DFT results

Task: estimate the vdW-DF3-opt2 result for B4PAsSb2 in No. 38 (-1.5% biaxial strain parallel to (010)).
Answer: strain energy 6.785 meV/atom and mean in-plane normal stress in the tension-positive convention -4.784 GPa

Task: estimate the HSE06 result for Al_Zr–Mg_Zr in monoclinic zirconium dioxide.
Answer: E_bind (EF at midgap, positive = bound) -0.12 eV and E_bind (EF at the CBM, positive = bound) -0.12 eV

Task: estimate the r2SCAN+rVV10 result for Cs2ScGaSe4 in Fddd.
Answer: zz component of the Cs electric-field-gradient tensor in its principal axis system 6.79 ×10²¹ V/m², η of the EFG at Cs 0.44, magnitude of the Cs quadrupole coupling constant 0.563 MHz, highest ν_NQR(Cs) 0.118 MHz, zz component of the Sc electric-field-gradient tensor in its principal axis system -1.00 ×10²¹ V/m² and η of the EFG at Sc 0.83

Task: estimate the r²SCAN result for PtSi3As2 in No. 1 (calculated at 600 K).
Answer: upper cut-off frequency enclosing 50% of the integrated spectral thermal conductivity κ(ω) for 100 nm grains 75 1/cm and upper cut-off frequency enclosing 90% of the integrated spectral thermal conductivity κ(ω) for 100 nm grains 119 1/cm

Task: estimate the r²SCAN result for AlBP2 in No. 115 (ε = -1.5% along [110], all other strain components zero).
Answer: strain energy 2.130 meV/atom and applied uniaxial stress (σ > 0 for tension) -2.784 GPa

Q: What does r²SCAN give for α-tin in No. 227 (calculated at 600 K)?
A: The size of cubic forces relative to harmonic forces in per cent for classical thermal motion is 25, the percent of heat-carrying phonon scattering due to four-phonon processes is 31 and the percent of lattice heat conduction due to interband phonon tunneling is 1.

Task: estimate the r²SCAN result for ScMoB4 in No. 71.
Answer: ε1 at 633 nm 2.3 and imaginary part of the dielectric function at 633 nm 19

Q: What does r²SCAN give for In5Bi in No. 155?
A: The mean In Bader volume is 26.8 Å³ and the mean Bi Bader volume is 32.6 Å³.

Task: estimate the r²SCAN result for Hf2MnCo6 in No. 69.
Answer: mean atomic volume 13 Å³ per atom

Task: estimate the r2SCAN+rVV10 result for Ba2AlSbAs in No. 11.
Answer: theoretical band gap in the presence of spin-orbit coupling 0.00 eV

Q: What does r²SCAN give for LaPt2Zn in Pmmn?
A: The plasma frequency ωp is 4.51 eV, the root-mean-square Fermi velocity is 6.84 ×10⁵ m/s, the ρ0λ product is 17.3 ×10⁻¹⁶ Ω m², the minimum unscreened plasma frequency is 1.93 eV, the ħω_p (max) is 5.46 eV and the electrical resistivity times electron mean free path (ρ·λ) for transport along the best axis is 12.3 ×10⁻¹⁶ Ω m².

Q: What does r²SCAN give for K2Ga2O(BO3)2 in No. 150?
A: The number of 2p electrons per boron atom in filled states is 1.0, the barycentre of the filled part of the B 2p band referenced to the valence band edge Ev is -3.97 eV, the number of 2p electrons per oxygen atom in filled states is 5.0 and the barycentre of the filled part of the O 2p band referenced to the valence band edge Ev is -2.22 eV.

Task: estimate the r²SCAN result for Zr2SeS2 in No. 12.
Answer: hyperbolic window width ΔE 0.00 eV, CIELAB chroma 16, L* 58.4, a* (redness/greenness) 15, CIE 1976 colour parameter b* 7 and lowest of the three principal plasma energies 3.03 eV

Q: What does HSE06 give for SrMg2S3 in No. 164?
A: The theoretical band gap is 3.5 eV.

Task: estimate the r2SCAN+rVV10 result for ordered BI2Br in No. 6.
Answer: ⟨q_Bader⟩(B) 0.94 e, ⟨q_Bader⟩(I) -0.18 e and ⟨q_Bader⟩(Br) -0.59 e

Task: estimate the HSE06 result for Sc2AsO2 in No. 139.
Answer: mean atomic volume 15 Å³ per atom

Task: estimate the LDA result for the (010) surface of PbSnSSe in Cm (18.8 Å film).
Answer: surface electron affinity χ 4.0 eV

Q: What does r2SCAN with HSE06 band edges give for Ca vacancy in CaB12H12 in C2/c (in equilibrium with the phases into which the crystal would decompose) (remark: further charges may be stable)?
A: The formation energy at the VBM for charge state 0 is 4.22 eV and the formation energy at the VBM for charge state -2 is 9.67 eV.

Task: estimate the HSE06 result for CaRu2O6 in P-31m.
Answer: theoretical direct gap Eg^dir 2.52 eV

Task: estimate the r²SCAN result for YPd2Ag in No. 123.
Answer: zz component of the Ag electric-field-gradient tensor in its principal axis system -6.42 ×10²¹ V/m² and η of the EFG at Ag 0.00

Task: estimate the PBEsol+DMFT result for PdP2 (palladium diphosphide) in No. 15.
Answer: largest persistent d-electron local moment in the paramagnet 0.000 Bohr magnetons and maximum equal-time d-shell moment 0.772 Bohr magnetons

Q: What does r²SCAN give for Zr2Nb2VN5 in No. 156?
A: The mean atomic volume is 11 Å³ per atom.

Task: estimate the HSE06 result for Al_Si–O_N in sinoite (disilicon dinitride oxide) (remark: the host may rearrange around Al_Si–O_N(-2)).
Answer: E_bind ((Al_Si-O_N)^{2-} formed from Al_Si^{-} + O_N^{-}, positive = bound) -0.32 eV

Task: estimate the r²SCAN result for hollandite KIr4O8 in No. 87.
Answer: magnetization 0.22 T and degree of spin polarisation at the Fermi energy -72 %